Simulation summary

crystal & symmetry & system & measured & method & remark & result \\
\hline
SrCu$_{2}$Al$_{2}$ & P4/nmm & - & - & DFT-r2SCAN & - & density of states at the Fermi energy 0.49 per eV per atom \\
Zn0.375Cd0.625Se/Zn0.1875Mg0.8125Se0.75Te0.25 on InP(001) & - & - & - & HSE06 + spin-orbit coupling & - & band offset CBM(Zn$_{0.1875}$Mg$_{0.8125}$Se$_{0.75}$Te$_{0.25}$) − CBM(Zn$_{0.375}$Cd$_{0.625}$Se) 0.984 eV; band offset VBM(Zn$_{0.375}$Cd$_{0.625}$Se) − VBM(Zn$_{0.1875}$Mg$_{0.8125}$Se$_{0.75}$Te$_{0.25}$) 0.0927 eV; computed band gap E$_{g}$ of Zn$_{0.375}$Cd$_{0.625}$Se 1.62 eV; computed band gap E$_{g}$ of Zn$_{0.1875}$Mg$_{0.8125}$Se$_{0.75}$Te$_{0.25}$ 2.70 eV \\
Ag2CoI4 & P-42m & spins 120° spiral & - & DFT-PBEsol & - & magnetic moment 0.00 μB per atom \\
Fe$_{2}$Pd$_{5}$Pt$_{2}$ & C2/m & - & - & DFT-r2SCAN & - & E$_{form}$ -0.17 eV per atom \\
Sr$_{2}$SiTe$_{2}$S$_{2}$ & P2$_{1}$/m & - & - & r2SCAN+rVV10 & - & energy separation between the two highest valence bands 0.62 eV \\
LiYbAs (001) surface & Pnma & terminated by Li over As & - & DFT-r2SCAN & - & specific surface energy 1.06 J/m^2 \\
Be$_{4}$ZnS$_{5}$ & I$\bar{4}$m2 & - & - & mBEEF & - & conduction-band effective mass 0.45 m0 \\
LaGaO$_{2}$S & P4mm & - & - & DFT-r2SCAN & - & V$_{zz}$(La) 2.88 ×10²¹ V/m²; η$_{Q}$(La) 0.00; magnitude of C$_{Q}$(La) 14.3 MHz; highest La NQR frequency 3.07 MHz; V$_{zz}$(Ga) 0.28 ×10²¹ V/m²; η$_{Q}$(Ga) 0.00 \\
Sr3Zn2In & Cmmm & - & - & DFT-r2SCAN & - & cell volume per atom 30.8 Å^3/atom \\
La$_{2}$Au$_{2}$In & P4/mbm & - & - & DFT-r2SCAN & - & width of the energy range where the principal components of Re ε differ in sign 0.00 eV; ⟨ε$_{2}$^inter⟩ (800–2500 nm) 36 \\
Ca$_{2}$AsI (10$\bar{1}$4)/AlO$_{2}$H (100) junction & - & - & - & r2SCAN+rVV10 & - & interfacial work of separation 0.76 J/m^2; shortest interatomic distance across the interface 2.32 Å; interface dipole potential step ΔV 0.57 eV \\
Hf$_{2}$Pd$_{2}$GaSb & I$\bar{4}$2d & at T = 300 K & - & DFT-r2SCAN & - & κ$_{lat}$ (a axis) 9.9 W/mK; lattice thermal conductivity along the b axis 9.9 W/mK; κ$_{L}$ along c 9.5 W/mK \\
LaBi3O4Br4 & Amm2 & - & - & r2SCAN+rVV10 & - & E$_{form}$ -1.80 eV per atom \\
SrBiNbO$_{6}$ & P$\bar{3}$1c & - & - & DFT-HSE06 & - & computed band gap E$_{g}$ 3.00 eV \\
NdCrS$_{3}$ & Pnma & - & - & DFT-r2SCAN & - & mean Bader effective charge Q$_{B}$ of Nd 1.96 e; mean Bader effective charge Q$_{B}$ of Cr 1.40 e; mean Bader effective charge Q$_{B}$ of S -1.12 e \\
Ti3MoAs4 & P-3m1 & - & - & DFT-r2SCAN & - & mean Bader effective charge Q$_{B}$ of Ti 1.43 e; mean Bader effective charge Q$_{B}$ of Mo 0.83 e; mean Bader effective charge Q$_{B}$ of As -1.28 e \\
TbNiGa$_{2}$ & Cmcm & - & - & DFT-r2SCAN & - & axial strain ε$_{a}$ (%) at a volume strain of 1% 0.10; Δb/b (%) per 1% ΔV/V 0.53; % change in c per 1% change in cell volume 0.37 \\
MnNi$_{3}$Al$_{2}$ (0001) surface & P$\bar{3}$m1 & terminated by a half-occupied layer of Ni over Al & - & DFT-r2SCAN & - & specific surface energy 2.12 J/m^2 \\
InPS4 & I-4 & electrons & - & r2SCAN + spin-orbit coupling & - & Seebeck coefficient S at T = 600 K and doping concentration 1e+18 cm⁻³ -663 μV/K; Seebeck coefficient S at T = 600 K and doping concentration 1e+19 cm⁻³ -466 μV/K; Seebeck coefficient S at T = 600 K and doping concentration 1e+20 cm⁻³ -280 μV/K; Seebeck coefficient S at T = 600 K and doping concentration 1e+21 cm⁻³ -125 μV/K \\
Pt2Al & Pmma & - & - & DFT-r2SCAN & - & R at λ = 450 nm 58 %; R at λ = 550 nm 62 %; R at λ = 633 nm 65 %; R at λ = 650 nm 64 % \\
delafossite silver indium oxide & R$\bar{3}$m & biaxial ε$_{∥}$ = -1%, (11$\bar{2}$0) plane & - & DFT-r2SCAN & - & conduction-band effective mass 0.33 m0 \\
Rh$_{2}$Zn$_{11}$ & I$\bar{4}$3m & - & - & DFT-r2SCAN & - & bulk modulus 119 GPa \\
Rb$_{2}$MgThSe$_{4}$ & P2/m & - & - & r2SCAN+rVV10 & - & energy separation between the two highest valence bands 0.12 eV \\
AgBi$_{3}$Te$_{5}$ & C2/m & - & - & r2SCAN+rVV10 & - & C11 49.2 GPa; C12 29.2 GPa; C13 29.2 GPa; C22 65.5 GPa; C23 22.6 GPa; C33 65.6 GPa \\
Ru2Ni & I4/mmm & - & - & SOGGA & - & min. optical phonon freq. at Γ (imag. as negative) 184.2 cm^-1 \\
thallium diphosphate & C2/c & - & Tl4P2O7 (monoclinic): density 6.786 g/cm³ (293 K) & DFT-r2SCAN & - & distance to the convex hull 0.0 meV/atom; crystal binding energy relative to isolated atoms 4.50 eV per atom; calculated density 6.57 g/cc; SOC-corrected formation energy -1.755 eV per atom \\
YVMnSi$_{2}$ & I$\bar{4}$m2 & - & - & DFT-r2SCAN & - & E$_{form}$ -0.66 eV per atom \\
Fe2(OH)3Cl & C2/m & - & - & r2SCAN+U & - & V$_{zz}$(Cl) 1.68 ×10²¹ V/m²; η$_{Q}$(Cl) 0.05; magnitude of C$_{Q}$(Cl) 3.32 MHz; highest Cl NQR frequency 1.66 MHz \\
alpha-diiron trioxide & R$\bar{3}$c & - & - & r2SCAN+U & - & centroid of the Fe-projected phonon DOS 249 cm^-1; centroid of the O-projected phonon DOS 439 cm^-1 \\
MnPd$_{9}$Au$_{2}$ & P4/mmm & - & - & DFT-PBEsol & doubtful & spin polarization P close to the Fermi level 5.82 % \\
C12H10Cl2HgN2O4 & P-1 & -4.5% biaxial strain in the (001) plane, other dimensions held & - & r2SCANh & - & computed band gap E$_{g}$ 3.25 eV \\
ordered Hf$_{0.25}$Zr$_{0.75}$C & Pm$\bar{3}$m & - & - & the bands' velocities (r2SCAN, with PBEsol's spin-orbit correction) & - & r2SCAN plasma energy including any spin-orbit correction 3.05 eV \\